Calculated properties

Calculations on Mg₃Y₄Sn (R3̄m) with PET-OMAD-S (machine-learned potential) yield a cell volume per atom of 26 Å3/atom.
With HSE06, we obtain for Ti₆Al₂C (P4/mmm) a cell volume per atom of 15 Å3/atom.